DFT results

formula & symmetry & case & functional & remark & result & measured \\
\hline
ordered Cd$_{0.5}$Zn$_{0.5}$SnO$_{2}$ & #44 & - & vdW-DF-cx & doubtful & hole mass (harmonic mean over directions) 0.702 m_e & - \\
RuZn$_{2}$La$_{3}$Sr$_{3}$O$_{12}$ & #8 & - & r2SCAN meta-GGA & - & hole mass (along b) 0.48 m_e; hole mass (normal to the ab plane) 0.63 m_e & - \\
SmMgGe & P4/nmm & - & r2SCAN meta-GGA & - & volume 23.0 Å³ per atom & - \\
TaLiO$_{3}$ & #62 & interstitial Ta & r2SCAN with HSE06 band edges & From another starting structure this defect rearranged the whole cell, so a lower form exists, its energies are upper limits, and its levels may be wrong & unpaired electrons (charge +5) 0.00; unpaired electrons (charge +3) 0.00; unpaired electrons (charge +2) 1; unpaired electrons (charge +1) 0.00 & - \\
YAB (YAl$_{3}$B$_{4}$O$_{12}$) & - & - & HSE06 hybrid DFT & - & Debye temperature 790 K & Debye temperature = 820 K (calorimetric, approximate, from specific heat at 1.5-25 K) \\
tetragonal ZrSrO$_{3}$ & - & Al atom occupying a Zr lattice site, at the chemical potential limit most favorable to the defect & r2SCAN with HSE06 band edges & The perfect crystal gains by a distortion that a defect or a carrier set off in another calculation, so it is probably unstable at 0 K, and these numbers are for the undistorted form & formation energy with Fermi level in mid gap 0.19 eV & - \\
CdDyCsTe$_{3}$ & #63 & - & r2SCAN+rVV10 & - & rms displacement along one axis at 298 K (Cs) 0.160 Å; rms displacement along one axis at 298 K (Dy) 0.115 Å; rms displacement along one axis at 298 K (Cd) 0.134 Å; rms displacement along one axis at 298 K (Te) 0.118 Å & - \\
InSb-I & - & (110)-oriented surface & r2SCAN+rVV10 & - & surface energy 0.55 J/m² & - \\